Computed values

According to r2SCAN+rVV10, Y2Sn (Pnma, orthorhombic) (partner: Mg(0001), face: (2 1 0)) has a Wad on Mg(0001) (r²SCAN+rVV10) of 1.49 J m⁻².